First-principles data

r2SCAN+U run on Ba3EuBr4F4 (P4mm) finished: mean atomic spin moment of europium including its induced spin density = 6.98 μB
r2SCAN+U run on NiTiF6 (Fm-3m) finished: mean atomic spin moment of nickel including its induced spin density = 2 μB
r2SCAN+U+rVV10 run on Ni(OH)2 (P-3m1) finished: mean atomic spin moment of nickel including its induced spin density = 2 μB
DFT (r2SCAN) run on Ba3YIr2O9 (P-3m1) finished: mean atomic spin moment of iridium including its induced spin density = 1.49 μB